With r²SCAN+rVV10, we obtain for NaLiIn2Te4 (space group I-4) an electron density of states mass of 0.25 m_e, an effective density of conduction states at 300 K of 3.2e+18 per cm³, a distance to the next conduction band of 0.90 eV, a hole mass of 0.84 m_e, a hole density of states mass of 0.89 m_e and an effective density of valence states at 300 K of 2.1e+19 per cm³.
With HSE06, we obtain for a Zr$_{8}$Bi(001) slab (space group I4/mmm, No. 139) (d$_{slab}$ = 4.2 Å) (remark: doubtful) a density of states within about 0.2 eV of the Fermi level of 0.676 states/eV per atom.
With r²SCAN, we obtain for La$_{2}$RhPd$_{3}$In$_{2}$ (space group P3m1, No. 156) an electrons per atom (filled shells, La 5d) of 2.1, a band centre from the Fermi level (filled shells, La 5d) of -2.36 eV, an electrons per atom (filled shells, La 4f) of 0.2, a band centre from the Fermi level (filled shells, La 4f) of -2.13 eV, an electrons per atom (filled shells, Rh 4d) of 8.4 and a band centre from the Fermi level (filled shells, Rh 4d) of -1.99 eV.
With r²SCAN0, we obtain for orthorhombic zinc silicon nitride a computed band gap of 6.0 eV.
Calculations on MgCrV(PO$_{4}$)$_{2}$(OH)$_{2}$ (space group P-1, No. 2) with r²SCAN+U yield an energy above hull of 0.0 meV/atom and a density of 3.33 g/cm³.
With r²SCAN, we obtain for Y$_{2}$MgRh$_{4}$Ga$_{3}$ (space group P-4m2, No. 115) a resistivity times mean free path along worst axis of 20.8 ×10⁻¹⁶ Ω m².
With r²SCAN+rVV10, we obtain for RbCdScSe$_{3}$ (space group P2$_{1}$/m, No. 11) a field gradient Vzz (Sc) of 1.33 ×10²¹ V/m², a field gradient's asymmetry (Sc) of 0.61, a quadrupole coupling size (Sc) of 7.10 MHz and a highest NQR line (Sc) of 1.46 MHz.
Calculations on AuS (gold monosulfide) (space group Fm-3m, No. 225) with LDA yield an energy of formation of 0.0 eV per atom.
Calculations on NaAgF$_{5}$ (space group C2/c, No. 15) with r²SCAN yield a volume of 15 Å³ per atom.
With r²SCAN+U+rVV10, we obtain for Mn(AsF6)2 (space group P-1) a mean phonon frequency (Mn) of 191 cm-1, a mean phonon frequency (As) of 346 cm-1 and a mean phonon frequency (F) of 354 cm-1.
Calculations on C$_{3}$H$_{3}$O$_{3}$F$_{4}$ (space group C2/c, No. 15) with r²SCAN+rVV10 shifted to the HSE06 gap yield a refractive index at 589 nm (nearly perpendicular to the bc plane) of 1.47, a refractive index at 589 nm (at 8° from c) of 1.48 and a refractive index at 589 nm (along b) of 1.49.
Calculations on C$_{30}$H$_{40}$Br$_{2}$O$_{2}$S$_{2}$ (space group P-1, No. 2) with r²SCAN+rVV10 yield a field gradient Vzz (O) of 17.3 ×10²¹ V/m², a field gradient's asymmetry (O) of 0.74, a quadrupole coupling size (O) of 10.7 MHz, a highest NQR line (O) of 2.95 MHz, a field gradient Vzz (S) of 16.1 ×10²¹ V/m² and a field gradient's asymmetry (S) of 0.62.